We ran r²SCAN+U+rVV10 on Ca2O8V3 [C2/m] and found that its cell volume V (26 atoms) is 309.9 Å³.
When Ge4S5Zn [I4/mmm] is calculated with PET-OMat-S (machine-learned potential), the cell volume V (20 atoms) is 399.1 Å³ and the volume per atom is 19.96 Å³.
We ran PBEsol on S2Sn [I-42d] and found that its cell volume V is 327.6 Å³ and its number of formula units Z is 4.
We ran Stillinger-Weber (force field) on CdSSe4Zn4 [I-4m2] and found that its cell volume V (20 atoms) is 463.0 Å³.
When CsLaSn2O6 [P4/mmm] is calculated with r2SCAN, the cell volume V (Z = 1) is 139.8 Å³.
We ran r2SCAN on Sr2PtHfO6 [Fm-3m] and found that its cell volume V is 522.4 Å³ and its number of formula units Z is 4.
We ran r2SCAN on BaCO3 [R3m] and found that its cell volume V (hexagonal axes) is 223.8 Å³ and its number of formula units Z is 3.
When AsBaPRh2 [I4mm] is calculated with PBEsol, the cell volume V is 198.9 Å³, the number of formula units Z is 2 and the volume per atom is 19.89 Å³.
When CdCu2GeTe4 [I-42m] is calculated with LDA, the cell volume V (16 atoms) is 436.4 Å³.
When Sr2NiWO6 [P4/mcc] is calculated with PBEsol (remark: not the ground state), the cell volume V is 239.6 Å³ and the number of formula units Z is 2.
When CH3N3O2S [P-1] is calculated with PET-MAD-S 1.6+D3(BJ) (machine-learned potential), the cell volume V (20 atoms) is 223.7 Å³.
When BaSrTe2 [R3m] is calculated with PBEsol, the cell volume V (hexagonal axes) is 467.1 Å³, the number of formula units Z is 3 and the volume per atom is 38.93 Å³.
When C4Hf2MoNb [R3m] is calculated with MACE-MPA-0 (machine-learned potential), the cell volume V (hexagonal axes, Z = 3) is 281.0 Å³.
When BaCu4Pt2 [I4/mmm] is calculated with vdW-DF-cx, the cell volume V is 224.3 Å³ and the number of formula units Z is 2.
When Ag6Al2Cu3In [C2/m] is calculated with MACE-MPA-0 (machine-learned potential), the cell volume V is 389.4 Å³ and the number of atoms in the cell is 24.
We ran PBEsol on Pb4Ta2O9 [P63/m] and found that its cell volume V (Z = 2) is 480.3 Å³.
We ran r2SCAN on Ag3O4V [I-42m] and found that its cell volume V is 242.7 Å³, its number of atoms in the cell is 16 and its volume per atom is 15.17 Å³.
When C11H8BrNO3 [P-1] is calculated with r²SCAN+rVV10, the cell volume V is 509.8 Å³ and the number of atoms in the cell is 48.
When CN3Ta [Pm] is calculated with r²SCAN+rVV10, the cell volume V is 62.95 Å³ and the number of formula units Z is 1.
We ran r2SCAN on B4CrW2 [Immm] and found that its cell volume V is 130.8 Å³ and its number of atoms in the cell is 14.
When Cl8Na3PbTl3 [R-3m] is calculated with r²SCAN+rVV10, the cell volume V (hexagonal axes, Z = 3) is 1278 Å³ and the volume per atom is 28.39 Å³.
When AlAsSi2 [I-42d] is calculated with r²SCAN+rVV10, the cell volume V (Z = 4) is 353.8 Å³.
We ran PET-MAD-S 1.6 (machine-learned potential) on Ga2SeY2 [C2/m] and found that its cell volume V is 223.7 Å³ and its number of formula units Z is 2.
When Ti2VH6 [I4/mmm] is calculated with PBE, the cell volume V is 123.5 Å³ and the number of formula units Z is 2.
We ran r²SCAN+D3(BJ) on Mg2N2Zn [I4/mmm] and found that its cell volume V (10 atoms) is 116.5 Å³.
When OSeSn [P3m1] is calculated with r²SCAN+D3(BJ), the cell volume V (Z = 4) is 215.8 Å³ and the volume per atom is 17.98 Å³.
When C5H5ClIAs [P21/m] is calculated with r²SCAN+D3(BJ), the cell volume V (Z = 2) is 433.4 Å³.
When Hf2N5Nb3 [R-3m] is calculated with r2SCAN, the cell volume V (hexagonal axes) is 332.7 Å³ and the number of atoms in the cell is 30.
We ran EAM (force field) on Co4Fe3Pt3 [P3m1] and found that its cell volume V (Z = 1) is 122.5 Å³ and its volume per atom is 12.25 Å³.
We ran r2SCAN on Mn2Ni3Ge [R-3m] and found that its cell volume V (hexagonal axes) is 225.5 Å³, its number of formula units Z is 3 and its volume per atom is 12.53 Å³.
When PtTe [P63/mmc] is calculated with r²SCAN+rVV10, the cell volume V is 86.48 Å³ and the number of atoms in the cell is 4.
When N2NaNb [R-3m] is calculated with r2SCAN, the cell volume V (hexagonal axes, 12 atoms) is 142.5 Å³ and the volume per atom is 11.87 Å³.